When CaIr2O5 [Pnnm] (compare: mixture) is calculated with RPBE against the same mixture relaxed again, the RPBE formation energy with respect to the mixture of competing phases is 22 meV per atom. We ran r²SCAN on NaPmPt4 [F-43m] (remark: metallic, and in good metals electrons carry most of the heat) and found that its bulk/shear modulus ratio is 2.27, its vl is 4.19 km s⁻¹, its transverse sound velocity is 2.21 km s⁻¹, its average speed of sound is 2.47 km s⁻¹, its θD is 278 K and its κ_min is 0.69 W/(m K). We ran r²SCAN on Ta4Ru [I4/m] and found that its absorption cross section per particle volume (C_abs/V) for a small sphere immersed in water, 400 to 700 nm is 12 μm²/μm³ and its absorption cross section per particle volume (C_abs/V) for a small sphere immersed in water, 700 to 1350 nm is 4.0 μm²/μm³. When Sc2In3YN6 [P3m1] is calculated with SevenNet-l3i5 (machine-learned potential), the mean atomic volume is 12.8 Å3/atom. We ran r²SCAN on Ba2ZrTiN4 [P4mm] (at 600 K) and found that its cubic anharmonic force as a percentage of the harmonic force at classical thermal displacements is 19, its percentage contribution of four-phonon processes to the scattering of heat-carrying phonons is 13 and its percentage of lattice thermal conductivity from wave-like tunnelling is 10. We ran r²SCAN on the (401) surface of La2BC [C2/m] and found that its electron work function is 2.71 eV. When germanium-tellurium-sulfur glass (32 at.% Ge, 22.4 at.% Te and 45.6 at.% S) is calculated with HSE06 (remark: a learned potential made the glass), the calculated E_gap (excl. tail states) is 1.98 eV. When the Na_Zn–Li_i center in wurtzite ZnO [P63mc] is calculated with HSE06, the spin magnetic moment in the 0 charge state is 0 μB. We ran r²SCAN+rVV10 on Ba2CeInSe5 [Cmc21] and found that its centroid of the occupied In 5s PDOS (E_VBM = 0) is -7.08 eV, its per-atom electron population of the occupied In(5p) states is 1.6, its per-atom electron population of the occupied Se(4p) states is 4.9 and its centroid of the occupied Se 4p PDOS (E_VBM = 0) is -2.78 eV. We ran LDA on Ga4Al4Se7S [P3m1] (under biaxial strain of +4.5% in the (0001) plane, other dimensions fixed) and found that its calculated minimum direct band gap is 0.160 eV. We ran HSE06 on ScMo2O7F [P2/c] and found that its calculated minimum direct band gap is 4.30 eV and its bandgap calculated with spin–orbit coupling (SOC) is 3.96 eV. When the (101) surface of La3Cu2Sn2 [Immm] (ending in half a plane of La over La and Sn) is calculated with r²SCAN, the outward relaxation of surface La atoms relative to the slab center is -0.58 angstrom.